First-principles data

HSE06 gives N on O's site in Ca9CdO10 (C2/m) (site 4i at 0.25 0 0.75) a charge-state transition level (+3/+2) referenced to the VBM of 0.02 eV, a charge-state transition level (+3/+2) under the CBM of 5.07 eV, a charge-state transition level (+2/+1) referenced to the VBM of 0.49 eV, a charge-state transition level (+2/+1) under the CBM of 4.60 eV, a charge-state transition level (+1/0) referenced to the VBM of 1.03 eV and a charge-state transition level (+1/0) under the CBM of 4.06 eV.

HSE06 predicts that substitutional Ni on the Zn site in Cd<sub>7</sub>ZnTe<sub>8</sub> (F-43m) has a charge-state transition level (0/−1) referenced to the VBM of 1.03 eV and a charge-state transition level (0/−1) under the CBM of 0.57 eV.